{"formula": "Ag₃Y₃TeS₈", "sg": "#166", "case": "electron transport", "xc": "HSE06 + spin-orbit coupling", "Seebeck coefficient at 300 K (doping 1e+18 per cm³) [μV/K]": -514, "Seebeck coefficient at 300 K (doping 1e+19 per cm³) [μV/K]": -318, "Seebeck coefficient at 300 K (doping 1e+20 per cm³) [μV/K]": -140, "Seebeck coefficient at 300 K (doping 1e+21 per cm³) [μV/K]": -34}
{"formula": "Ga₂Ag₂SeS₃", "sg": "#5", "case": "electron transport", "xc": "HSE06 + spin-orbit coupling", "Seebeck coefficient at 300 K (doping 1e+18 per cm³) [μV/K]": -272, "Seebeck coefficient at 300 K (doping 1e+19 per cm³) [μV/K]": -106, "Seebeck coefficient at 300 K (doping 1e+20 per cm³) [μV/K]": -28}
{"formula": "Ba₃B₆O₁₁F₂", "sg": "#4", "case": "valence-band holes", "xc": "HSE06 + spin-orbit coupling", "remark": "The holes are so heavy that they may hop rather than move in bands, which the calculation assumes", "Seebeck coefficient at 300 K (doping 1e+18 per cm³) [μV/K]": 741, "Seebeck coefficient at 300 K (doping 1e+19 per cm³) [μV/K]": 543, "Seebeck coefficient at 300 K (doping 1e+20 per cm³) [μV/K]": 344, "Seebeck coefficient at 300 K (doping 1e+21 per cm³) [μV/K]": 140}
{"formula": "anorpiment (As₂S₃)", "case": "electron transport", "xc": "HSE06 + spin-orbit coupling", "Seebeck coefficient at 300 K (doping 1e+19 per cm³) [μV/K]": -368, "Seebeck coefficient at 300 K (doping 1e+20 per cm³) [μV/K]": -184, "Seebeck coefficient at 300 K (doping 1e+21 per cm³) [μV/K]": -37}
{"formula": "NbCu₂KS₄", "sg": "#40", "case": "valence-band holes", "xc": "HSE06 + spin-orbit coupling", "Seebeck coefficient at 300 K (doping 1e+18 per cm³) [μV/K]": 620, "Seebeck coefficient at 300 K (doping 1e+19 per cm³) [μV/K]": 423, "Seebeck coefficient at 300 K (doping 1e+20 per cm³) [μV/K]": 235, "Seebeck coefficient at 300 K (doping 1e+21 per cm³) [μV/K]": 90}
{"formula": "In₂S₃", "sg": "#167", "case": "valence-band holes", "xc": "HSE06 + spin-orbit coupling", "Seebeck coefficient at 300 K (doping 1e+18 per cm³) [μV/K]": 625, "Seebeck coefficient at 300 K (doping 1e+19 per cm³) [μV/K]": 428, "Seebeck coefficient at 300 K (doping 1e+20 per cm³) [μV/K]": 235, "Seebeck coefficient at 300 K (doping 1e+21 per cm³) [μV/K]": 81}
{"formula": "Ba₃GeO₅", "sg": "#140", "case": "electron transport", "xc": "HSE06 + spin-orbit coupling", "Seebeck coefficient at 300 K (doping 1e+18 per cm³) [μV/K]": -381, "Seebeck coefficient at 300 K (doping 1e+19 per cm³) [μV/K]": -193, "Seebeck coefficient at 300 K (doping 1e+20 per cm³) [μV/K]": -60, "Seebeck coefficient at 300 K (doping 1e+21 per cm³) [μV/K]": -72}
{"formula": "Ga₂MgBa₂P₄", "sg": "#12", "case": "electron transport", "xc": "HSE06 + spin-orbit coupling", "Seebeck coefficient at 300 K (doping 1e+18 per cm³) [μV/K]": -525, "Seebeck coefficient at 300 K (doping 1e+19 per cm³) [μV/K]": -332, "Seebeck coefficient at 300 K (doping 1e+20 per cm³) [μV/K]": -162, "Seebeck coefficient at 300 K (doping 1e+21 per cm³) [μV/K]": -22}
{"formula": "NaSCN·2H₂O", "sg": "#15", "case": "valence-band holes", "xc": "r2SCAN + spin-orbit coupling", "Seebeck coefficient at 300 K (doping 1e+18 per cm³) [μV/K]": 665, "Seebeck coefficient at 300 K (doping 1e+19 per cm³) [μV/K]": 466, "Seebeck coefficient at 300 K (doping 1e+20 per cm³) [μV/K]": 267, "Seebeck coefficient at 300 K (doping 1e+21 per cm³) [μV/K]": 71}
{"formula": "PbCs₄Cl₆", "sg": "#167", "case": "electron transport", "xc": "HSE06 + spin-orbit coupling", "remark": "The electrons are so heavy that they may hop rather than move in bands, which the calculation assumes", "Seebeck coefficient at 300 K (doping 1e+18 per cm³) [μV/K]": -686, "Seebeck coefficient at 300 K (doping 1e+19 per cm³) [μV/K]": -488, "Seebeck coefficient at 300 K (doping 1e+20 per cm³) [μV/K]": -289, "Seebeck coefficient at 300 K (doping 1e+21 per cm³) [μV/K]": -85}
{"formula": "Ti2Ni2AlSb", "sg": "I-42d", "case": "holes", "xc": "HSE06 + spin-orbit coupling", "Seebeck coefficient at 300 K (doping 1e+18 per cm³) [μV/K]": 731, "Seebeck coefficient at 300 K (doping 1e+19 per cm³) [μV/K]": 533, "Seebeck coefficient at 300 K (doping 1e+20 per cm³) [μV/K]": 336, "Seebeck coefficient at 300 K (doping 1e+21 per cm³) [μV/K]": 150}
{"formula": "MoWSe₄", "sg": "#187", "case": "electron transport", "xc": "r2SCAN + spin-orbit coupling", "remark": "The undoped crystal's own electrons and holes change the coefficient by 10 μV/K or more up to 10¹⁸ per cm³ at 900 K, and the second set's often at heavier doping and lower temperature too. Those values hang on the gap, and on giving electrons and holes the same relaxation time. r2SCAN usually makes a gap too narrow. HSE06 gives these bands a gap of 1.27 eV", "Seebeck coefficient at 300 K (doping 1e+18 per cm³) [μV/K]": -597, "Seebeck coefficient at 300 K (doping 1e+19 per cm³) [μV/K]": -400, "Seebeck coefficient at 300 K (doping 1e+20 per cm³) [μV/K]": -217, "Seebeck coefficient at 300 K (doping 1e+21 per cm³) [μV/K]": -75}
{"formula": "SiPO₅H", "sg": "#15", "case": "valence-band holes", "xc": "HSE06 + spin-orbit coupling", "Seebeck coefficient at 300 K (doping 1e+18 per cm³) [μV/K]": 660, "Seebeck coefficient at 300 K (doping 1e+19 per cm³) [μV/K]": 462, "Seebeck coefficient at 300 K (doping 1e+20 per cm³) [μV/K]": 268, "Seebeck coefficient at 300 K (doping 1e+21 per cm³) [μV/K]": 108}
{"formula": "alpha-BiAsO₄", "case": "electron transport", "xc": "r2SCAN + spin-orbit coupling", "Seebeck coefficient at 300 K (doping 1e+18 per cm³) [μV/K]": -570, "Seebeck coefficient at 300 K (doping 1e+19 per cm³) [μV/K]": -373, "Seebeck coefficient at 300 K (doping 1e+20 per cm³) [μV/K]": -190, "Seebeck coefficient at 300 K (doping 1e+21 per cm³) [μV/K]": -61}
{"formula": "MgSO₄", "sg": "#62", "case": "electron transport", "xc": "r2SCAN + spin-orbit coupling", "Seebeck coefficient at 300 K (doping 1e+18 per cm³) [μV/K]": -407, "Seebeck coefficient at 300 K (doping 1e+19 per cm³) [μV/K]": -216, "Seebeck coefficient at 300 K (doping 1e+20 per cm³) [μV/K]": -70}
{"formula": "CuAu-ordered Ga₂AsP", "case": "valence-band holes", "xc": "HSE06 + spin-orbit coupling", "Seebeck coefficient at 300 K (doping 1e+18 per cm³) [μV/K]": 446, "Seebeck coefficient at 300 K (doping 1e+19 per cm³) [μV/K]": 259, "Seebeck coefficient at 300 K (doping 1e+20 per cm³) [μV/K]": 111, "Seebeck coefficient at 300 K (doping 1e+21 per cm³) [μV/K]": 39}